PET-MAD-S 1.6+D3(BJ) (machine-learned potential) run on C3H5N9 in P-1 finished: volume of the conventional unit cell = 327.7 Å³, number of atoms in the cell = 34, volume per atom = 9.639 Å³
r²SCAN+rVV10 run on Rb2PtAs2 in Cmcm finished: volume of the conventional unit cell = 597.8 Å³, number of atoms in the cell = 20, volume per atom = 29.89 Å³